First-principles data

(HBr)(HI)2 [Cmc21]; r2SCAN+rVV10; electric field gradient Vzz at the I site: 86.04 10²¹ V/m²; I quadrupolar asymmetry parameter ηQ: 0.23; highest pure quadrupole resonance frequency of iodine-127: 424.8 MHz